Calculated properties

At the DD-RSH-CAM level, an oxygen monovacancy in BaTa2V2O11 [#166] (on the 9d position, fractional coordinates 0.5, 0, 0.5) (remark: further charges may be stable; By its imaginary polar vibration the perfect crystal would distort at 0 K, and these numbers are for the undistorted form) shows an E(+2/+1) - E_VBM of 3.69 eV.
According to r²SCAN+rVV10, P63/mmc Ti2AlC(0001) on I4/mmm Ba2HfS4(001) has a shortest distance across the interface of 2.44 angstrom and an interfacial dipole shift of 2.94 eV.
According to r2SCAN meta-GGA, Nb3GeC [#63] has a n(Nb 4d) per atom summed over filled states of 4.2, a niobium 4d band centre (filled states only, Fermi level at zero) of -2.98 eV, a n(Ge 4s) per atom summed over filled states of 1.2, a germanium 4s band centre (filled states only, Fermi level at zero) of -9.83 eV, a n(Ge 4p) per atom summed over filled states of 2.9 and a germanium 4p band centre (filled states only, Fermi level at zero) of -3.75 eV.
At the HSE06 hybrid DFT level, a pair made of a nitrogen-on-boron antisite defect and a boron monovacancy in h-boron nitride [#194] (remark: v_B can rearrange into a lower defect) shows a pairing energy for Fermi level in the middle of the gap (positive if bound) of 1.89 eV and a pairing energy for neutral defects (positive if bound) of 3.06 eV.